Computed values

zinc-blende ZnS (space group F-43m), Si on S's site by DD-RSH-CAM → 300 K emission peak width (FWHM) for capture of a VBM hole by the -1 charge state 0.39 eV
Na₂CuMnBr₆ (space group P1, No. 1) by r2SCAN+U+rVV10 shifted to the HSE06 gap → n∞ 1.92, high-frequency dielectric constant ε∞ 3.68, 589 nm refractive index 1.98, long-wavelength Δn 0.139, optical anisotropy Δn (589 nm) 0.261, direct absorption onset at α = 1 μm⁻¹ 1.80 eV